Computed values

crystal & symmetry & functional & result \\
\hline
BiCsGeO₄ & P2₁/m, monoclinic & r²SCAN shifted to the HSE06 gap+SOC & static index of refraction (electronic only) 1.85; ion-clamped dielectric constant 3.43; refractive index n (λ = 589 nm) 1.90; optical anisotropy Δn in the long-wavelength limit 0.063; 589 nm birefringence 0.075; reciprocal dispersive power 25 \\
Ba2NiRhO6 & Fm-3m & r²SCAN+U shifted to the HSE06 gap & static index of refraction (electronic only) 3.04; ion-clamped dielectric constant 9.25; refractive index n (λ = 589 nm) 3.15; direct absorption onset at α = 1 μm⁻¹ 1.33 eV; theoretical onset energy in excess of the band gap Eg 0.09 eV; direct absorption onset at α = 10 μm⁻¹ 1.67 eV \\
RbNaAgH3 & P21/m & r²SCAN shifted to the HSE06 gap & static index of refraction (electronic only) 1.83; ion-clamped dielectric constant 3.35; refractive index n (λ = 589 nm) 1.92; optical anisotropy Δn in the long-wavelength limit 0.161; 589 nm birefringence 0.226; reciprocal dispersive power 12 \\
BaBrTeTl & R3̄m, rhombohedral & r²SCAN shifted to the HSE06 gap+SOC & static index of refraction (electronic only) 2.46; ion-clamped dielectric constant 6.06; refractive index n (λ = 589 nm) 2.88; optical anisotropy Δn in the long-wavelength limit 0.068; 589 nm birefringence 0.118; direct absorption onset at α = 1 μm⁻¹ 2.22 eV \\
KNaNpSe₃ & P2₁/m, monoclinic & r²SCAN+rVV10 shifted to the HSE06 gap & static index of refraction (electronic only) 2.35; ion-clamped dielectric constant 5.54; refractive index n (λ = 589 nm) 2.71; optical anisotropy Δn in the long-wavelength limit 0.241; 589 nm birefringence 0.545; direct absorption onset at α = 1 μm⁻¹ 1.95 eV \\
MgGeF₆·6H₂O & P2₁/c, monoclinic & r²SCAN+rVV10 shifted to the HSE06 gap & static index of refraction (electronic only) 1.38; ion-clamped dielectric constant 1.89; refractive index n (λ = 589 nm) 1.38; optical anisotropy Δn in the long-wavelength limit 0.022; 589 nm birefringence 0.022; reciprocal dispersive power 100 \\
CsLuS₃Zn & Cmcm, orthorhombic & r²SCAN+rVV10 shifted to the HSE06 gap & static index of refraction (electronic only) 2.17; ion-clamped dielectric constant 4.73; refractive index n (λ = 589 nm) 2.26; optical anisotropy Δn in the long-wavelength limit 0.096; 589 nm birefringence 0.114; reciprocal dispersive power 20 \\
AuInO₂ & R3̄m, rhombohedral & r²SCAN shifted to the HSE06 gap & static index of refraction (electronic only) 2.29; ion-clamped dielectric constant 5.26; refractive index n (λ = 589 nm) 2.40; optical anisotropy Δn in the long-wavelength limit 0.185; 589 nm birefringence 0.250; direct absorption onset at α = 1 μm⁻¹ 3.30 eV \\